crystal, symmetry, functional, result
HfZrNb2, Cmm2, r2SCAN, cell volume 162.4 Å³; number of formula units Z 2
TiCoAl5 intermetallic, No. 123, PBEsol, cell volume (Z = 1) 104.9 Å³
SiGe, Imm2, LDA, cell volume 247.2 Å³; number of formula units Z 6; volume per atom 20.60 Å³
NaBa2 intermetallic, No. 139, PBE, cell volume (Z = 2) 338.6 Å³
B4As3N, P-43m, GFN1-xTB (tight binding), cell volume (8 atoms) 90.10 Å³
τ-manganese aluminum, No. 123, LDA, cell volume (2 atoms) 24.55 Å³
yttrium dialuminide, No. 194, r2SCAN, cell volume 242.6 Å³; number of atoms in the cell 12; volume per atom 20.22 Å³
MnHf2N4, Pnnm, r2SCAN, cell volume 321.7 Å³; number of atoms in the cell 28
Ag3VSe4 (silver vanadium selenide), No. 44, PBEsol, cell volume (32 atoms) 777.7 Å³
Ga4AlN2As3, No. 160, PET-OMAD-S (machine-learned potential), cell volume (hexagonal axes) 527.9 Å³; number of formula units Z 3
TiCoNiAl5 intermetallic, No. 107, HSE06, cell volume 216.1 Å³; number of atoms in the cell 16
TlGeO3, No. 221, r2SCAN+rVV10, cell volume 54.70 Å³; number of formula units Z 1; volume per atom 10.94 Å³